{"formula": "Mg-Pd-Ga compound MgPd4Ga3", "sg": "R3, No. 146", "xc": "r2SCAN", "remark": "metallic, and in good metals electrons carry most of the heat", "bulk/shear modulus ratio": 3.50, "vl [km/s]": 4.56, "transverse wave speed cT [km/s]": 2.08, "Debye-averaged speed of sound [km/s]": 2.34, "θD [K]": 283, "minimum lattice thermal conductivity [W/m·K]": 0.80}
{"formula": "Sc3Te4", "sg": "R3m", "xc": "r2SCAN+rVV10", "ratio of absorption cross-section to particle volume for a small sphere suspended in water at wavelengths of 400 to 700 nm [μm²/μm³]": 11, "ratio of absorption cross-section to particle volume for a small sphere suspended in water at wavelengths of 700 to 1350 nm [μm²/μm³]": 4.7}
{"formula": "FeCoGe2 (iron cobalt germanide)", "sg": "P-3m1, No. 164", "xc": "r2SCAN", "heat of formation [eV per atom]": 0.05}
{"formula": "melt-quenched amorphous Zr-doped SiO2 (19 cation % Zr)", "xc": "r2SCAN+rVV10", "remark": "a learned potential made the glass", "dens. [g/cm3]": 2.746, "Young's modulus E [GPa]": 61.903, "average number of nearest neighbors per cation": 4.160, "average nearest-neighbor bond length [angstrom]": 1.705, "formation energy per atom [eV per atom]": -3.066}